Calculated properties

Pt$_{3}$YSb in I4mm was studied in r2SCAN, where its free-carrier plasma energy without interband screening equals 3.56 eV, its lowest bare plasma energy over all polarisations equals 3.37 eV, its lowest plasmon excitation energy equals 13.13 eV, its absorptance averaged over the solar spectrum in the opaque limit equals 46 %, its visible light transmittance of a 10 nm film equals 22 % and its width of the energy range where the principal components of Re ε differ in sign equals 0.00 eV. Within r2SCAN with spin–orbit coupling, mobile holes (h⁺) in Sr$_{4}$AsNTe in Cmcm (remark: The undoped crystal's own electrons and holes change the coefficient by 10 μV/K or more up to 10¹⁹ per cm³ at 900 K, and the second set's often at heavier doping and lower temperature too. Those values hang on the gap, and on giving electrons and holes the same relaxation time. r2SCAN usually makes a gap too narrow. HSE06 gives these bands a gap of 1.13 eV) is found to have a Seebeck coefficient at 600 K and a carrier concentration of 1e+18 cm⁻³ of 599 μV K⁻¹, a Seebeck coefficient at 600 K and a carrier concentration of 1e+19 cm⁻³ of 412 μV K⁻¹, a Seebeck coefficient at 600 K and a carrier concentration of 1e+20 cm⁻³ of 225 μV K⁻¹ and a Seebeck coefficient at 600 K and a carrier concentration of 1e+21 cm⁻³ of 79 μV K⁻¹.